When orthorhombic Al5 N2 P1 Sb2 (Imm2) is calculated with GGA-PBEsol, the cell volume (20 atoms) is 336.8 Å³.
We ran GGA-PBEsol on Ca3NiCu (P21/m) and found that its cell volume (10 atoms) is 243.2 Å³.
We ran r²SCAN on MnNi2Si (Fm-3m) and found that its cell volume (Z = 4) is 181.6 Å³.
When CuAu-ordered CuInSe2 is calculated with vdW-DF2, the cell volume (4 atoms) is 114.5 Å³.
When orthorhombic beryllium zinc selenide (BeZnSe2) (Pmn21) is calculated with r²SCAN, the cell volume is 158.5 Å³ and the number of formula units Z is 2.
When YLu3Ni4Sb4 (P-43m) is calculated with r²SCAN, the cell volume (12 atoms) is 244.4 Å³.
We ran SevenNet-0 (machine-learned potential) on trigonal cesium cerium iodide (Cs2CeI6) (P-3m1) and found that its cell volume is 457.0 Å³ and its number of formula units Z is 1.
When cubic B6 Ir21 Sn2 (Fm-3m) is calculated with GGA-PBEsol, the cell volume is 1500 Å³ and the number of formula units Z is 4.
When Ba2Cu3O5 (Cmmm) is calculated with GGA-PBEsol, the cell volume (20 atoms) is 292.7 Å³.
We ran r²SCAN on monoclinic yttrium zirconium nitride (YZr3N5) (Cm) and found that its cell volume (18 atoms) is 267.3 Å³.
We ran PET-MAD-S 1.6 (machine-learned potential) on cubic titanium platinum silicide (TiPtSi) (F-43m) and found that its cell volume is 201.9 Å³, its number of formula units Z is 4 and its volume per atom is 16.83 Å³.
We ran PET-MAD-S 1.6 (machine-learned potential) on tetragonal Cl1 F1 Rb2 (P4/mmm) and found that its cell volume (4 atoms) is 121.9 Å³ and its volume per atom is 30.47 Å³.
When rhombohedral Al4 As2 N1 P1 (R3m) is calculated with PET-OMat-S (machine-learned potential), the cell volume (hexagonal axes) is 464.6 Å³ and the number of atoms in the cell is 24.
When tetragonal lanthanum aluminum telluride (LaAlTe3) (I-4m2) is calculated with PBE+D3(BJ), the cell volume (10 atoms) is 363.6 Å³.
When tetragonal ordered Ge0.5Si2.5N4 (I-4) is calculated with LDA, the cell volume (28 atoms) is 272.5 Å³.
We ran r²SCAN on cubic Sr-La-Pt compound SrLaPt4 (F-43m) and found that its cell volume is 477.6 Å³ and its number of atoms in the cell is 24.
We ran optB88-vdW on ZrIrAuIn (F-43m) and found that its cell volume is 301.0 Å³ and its number of formula units Z is 4.
When trigonal Ti-Cu-Al compound Ti3CuAl2 (P3m1) is calculated with PET-OMAD-S (machine-learned potential), the cell volume (6 atoms) is 92.90 Å³.
We ran r²SCAN on triclinic Ge7 Si9 (P1) and found that its cell volume is 678.4 Å³ and its number of formula units Z is 2.
We ran PET-OMat-S (machine-learned potential) on cubic Ta-Ti-Mn-W compound Ta3TiMn8W4 (Pm-3m) and found that its cell volume is 219.4 Å³ and its number of formula units Z is 1.
When cubic barium tantalum oxide (BaTaO3) (Pm-3m) is calculated with r²SCAN, the cell volume is 68.52 Å³ and the number of atoms in the cell is 5.
We ran r²SCAN on monoclinic C3 S3 Ti4 Zr2 (C2/c) and found that its cell volume (Z = 4) is 649.9 Å³.
We ran GGA-PBEsol on tetragonal Cd1 Pb4 S4 Te1 (I4/m) and found that its cell volume (20 atoms) is 521.3 Å³.
We ran GGA-PBE on L10 TiRh and found that its cell volume (2 atoms) is 29.96 Å³ and its volume per atom is 14.98 Å³.
We ran GGA-PBEsol on hexagonal barium silicide (BaSi2) (P6/mmm) and found that its cell volume (3 atoms) is 72.52 Å³ and its volume per atom is 24.17 Å³.
When ZrN (P63/mmc) is calculated with GGA-PBEsol, the cell volume (Z = 4) is 94.32 Å³ and the volume per atom is 11.79 Å³.
When BaSr2Zr3O9 (Cmmm) is calculated with rigid-ion Morse (force field), the cell volume is 435.4 Å³, the number of formula units Z is 2 and the volume per atom is 14.51 Å³.
When triclinic C6H6N2O2Te (P-1) is calculated with HSE06+D3(BJ), the cell volume (34 atoms) is 390.7 Å³ and the volume per atom is 11.49 Å³.
We ran GGA-PBE on tetragonal lutetium copper nickel germanide (LuCuNiGe2) (P4/nmm) and found that its cell volume (10 atoms) is 163.1 Å³.
When Ca2Rh3 (Immm) is calculated with r²SCAN+rVV10, the cell volume (Z = 2) is 200.7 Å³.
We ran r²SCAN on Ni9InGe2 (P4/mmm) and found that its cell volume (Z = 1) is 138.7 Å³.
We ran GGA-PBEsol on orthorhombic Fe-Co-Ni compound FeCoNi (Imm2) and found that its cell volume is 63.97 Å³ and its number of atoms in the cell is 6.